Crystal	Space group	Method	Efficiency of one zone of a flat lens at a wavelength of 532 nm [%]
orthorhombic rubidium zinc sulfide (Rb2Zn3S4)	Ibam	Meep, on r2SCAN with the gap of HSE06	36.5